We ran r2SCAN on SrRhIrSn2 in P4/nmm (remark: metallic, and in good metals electrons carry most of the heat) and found that its Pugh ratio (K/G) is 3.54, its vl is 4.02 km/s, its transverse acoustic velocity is 1.82 km/s, its Debye sound velocity vD is 2.06 km/s, its θ_Debye is 218 K and its minimum lattice thermal conductivity κ_min is 0.54 W/m-K.

We ran r2SCAN on Ca3Y3Sn4 in Amm2 (remark: metallic, and in good metals electrons carry most of the heat) and found that its Pugh ratio (K/G) is 1.46, its vl is 4.54 km/s, its transverse acoustic velocity is 2.72 km/s, its Debye sound velocity vD is 3.00 km/s, its θ_Debye is 289 K and its minimum lattice thermal conductivity κ_min is 0.58 W/m-K.

We ran r2SCAN on YPdAg in Cmcm, No. 63 (remark: metallic, and in good metals electrons carry most of the heat) and found that its Pugh ratio (K/G) is 3.44, its vl is 4.03 km/s, its transverse acoustic velocity is 1.85 km/s, its Debye sound velocity vD is 2.08 km/s, its θ_Debye is 227 K and its minimum lattice thermal conductivity κ_min is 0.58 W/m-K.

We ran r2SCAN on SrCaN2 in C2/m and found that its Pugh ratio (K/G) is 1.64, its vl is 5.53 km/s, its transverse acoustic velocity is 3.21 km/s, its Debye sound velocity vD is 3.56 km/s, its θ_Debye is 391 K and its minimum lattice thermal conductivity κ_min is 0.91 W/m-K.

We ran r2SCAN on Sc3Hf2ZrN6 in C2/m, No. 12 (remark: metallic, and in good metals electrons carry most of the heat) and found that its Pugh ratio (K/G) is 1.33, its vl is 7.77 km/s, its transverse acoustic velocity is 4.76 km/s, its Debye sound velocity vD is 5.25 km/s, its θ_Debye is 692 K and its minimum lattice thermal conductivity κ_min is 1.9 W/m-K.

When MnCr2RuO8 in Cmmm is calculated with r2SCAN+U (remark: metallic, and in good metals electrons carry most of the heat), the Pugh ratio (K/G) is 2.06, the vl is 8.31 km/s, the transverse acoustic velocity is 4.51 km/s, the Debye sound velocity vD is 5.03 km/s, the θ_Debye is 700 K and the minimum lattice thermal conductivity κ_min is 2.1 W/m-K.

When MgZrWO6 in P42nm, No. 102 is calculated with r2SCAN, the Pugh ratio (K/G) is 2.01, the vl is 6.92 km/s, the transverse acoustic velocity is 3.78 km/s, the Debye sound velocity vD is 4.22 km/s, the θ_Debye is 554 K and the minimum lattice thermal conductivity κ_min is 1.6 W/m-K.

When C6H21BN3P in Cc is calculated with r2SCAN+rVV10, the Pugh ratio (K/G) is 2.06, the vl is 3.84 km/s, the transverse acoustic velocity is 2.08 km/s, the Debye sound velocity vD is 2.32 km/s, the θ_Debye is 345 K and the minimum lattice thermal conductivity κ_min is 1.1 W/m-K.

When IrCu5 in C2/m, No. 12 is calculated with r2SCAN (remark: metallic, and in good metals electrons carry most of the heat), the Pugh ratio (K/G) is 3.08, the vl is 4.80 km/s, the transverse acoustic velocity is 2.29 km/s, the Debye sound velocity vD is 2.57 km/s, the θ_Debye is 334 K and the minimum lattice thermal conductivity κ_min is 0.99 W/m-K.

We ran r2SCAN+rVV10 on C6H4O2N2 in P-1 and found that its Pugh ratio (K/G) is 2.01, its vl is 3.61 km/s, its transverse acoustic velocity is 1.98 km/s, its Debye sound velocity vD is 2.20 km/s, its θ_Debye is 304 K and its minimum lattice thermal conductivity κ_min is 0.91 W/m-K.

We ran r2SCAN on Ba2Ru2Ge2C in C2/m, No. 12 (remark: metallic, and in good metals electrons carry most of the heat) and found that its Pugh ratio (K/G) is 1.82, its vl is 4.00 km/s, its transverse acoustic velocity is 2.25 km/s, its Debye sound velocity vD is 2.50 km/s, its θ_Debye is 262 K and its minimum lattice thermal conductivity κ_min is 0.58 W/m-K.

When ErPdP in Pnma is calculated with r2SCAN (remark: metallic, and in good metals electrons carry most of the heat), the Pugh ratio (K/G) is 1.91, the vl is 4.78 km/s, the transverse acoustic velocity is 2.65 km/s, the Debye sound velocity vD is 2.96 km/s, the θ_Debye is 339 K and the minimum lattice thermal conductivity κ_min is 0.83 W/m-K.

We ran r2SCAN on Sc3MnCu2 in P4/mmm, No. 123 (remark: metallic, and in good metals electrons carry most of the heat) and found that its Pugh ratio (K/G) is 1.73, its vl is 5.38 km/s, its transverse acoustic velocity is 3.07 km/s, its Debye sound velocity vD is 3.42 km/s, its θ_Debye is 390 K and its minimum lattice thermal conductivity κ_min is 0.94 W/m-K.

We ran r2SCAN on YMg3Co in P21/m (remark: metallic, and in good metals electrons carry most of the heat) and found that its Pugh ratio (K/G) is 2.56, its vl is 4.50 km/s, its transverse acoustic velocity is 2.28 km/s, its Debye sound velocity vD is 2.56 km/s, its θ_Debye is 274 K and its minimum lattice thermal conductivity κ_min is 0.65 W/m-K.

We ran r2SCAN on Hf2MnCo5B2 in P4/mbm, No. 127 (remark: metallic, and in good metals electrons carry most of the heat) and found that its Pugh ratio (K/G) is 1.60, its vl is 6.08 km/s, its transverse acoustic velocity is 3.55 km/s, its Debye sound velocity vD is 3.93 km/s, its θ_Debye is 521 K and its minimum lattice thermal conductivity κ_min is 1.5 W/m-K.

We ran r2SCAN on CaCuAgIn in F-43m, No. 216 (remark: metallic, and in good metals electrons carry most of the heat) and found that its Pugh ratio (K/G) is 4.10, its vl is 3.56 km/s, its transverse acoustic velocity is 1.53 km/s, its Debye sound velocity vD is 1.73 km/s, its θ_Debye is 189 K and its minimum lattice thermal conductivity κ_min is 0.50 W/m-K.